Calculations on Dy(NO3)3 (P21/c) with r2SCAN+rVV10 yield a unit-cell volume of 629.2 Å³, a number of formula units Z of 4 and a volume per atom of 12.10 Å³.

With r2SCAN+SOC, we obtain for Mg2SeTe (R3m, rhombohedral) a unit cell volume (hexagonal axes) of 358.6 Å³, a number of atoms in the cell of 12 and a volume per atom of 29.89 Å³.